First-principles data

Q: What does DFT (PBEsol) give for Rb<sub>2</sub>MnFeC<sub>6</sub>N<sub>6</sub> (Fm-3m) (at the lattice parameters of Cs<sub>2</sub>MnFeC<sub>6</sub>N<sub>6</sub>)?
A: The net magnetization is 0.06 μB/atom.